YRhTeO6 [P-31c, trigonal], at 600 K / r2SCAN / lattice thermal conductivity within one 100 nm grain (a): 5.4 W/(m K) / lattice thermal conductivity within one 100 nm grain (b): 5.4 W/(m K) / lattice thermal conductivity within one 100 nm grain (c): 3.5 W/(m K)
Y2Fe3Si5 [Ibam, orthorhombic] / r2SCAN / electrons per atom (filled shells, Y 4d): 2.4 / band centre from the Fermi level (filled shells, Y 4d): -3.09 eV / electrons per atom (filled shells, Fe 3d): 7.0 / band centre from the Fermi level (filled shells, Fe 3d): -2.14 eV / electrons per atom (filled shells, Si 3p): 2.9 / band centre from the Fermi level (filled shells, Si 3p): -3.91 eV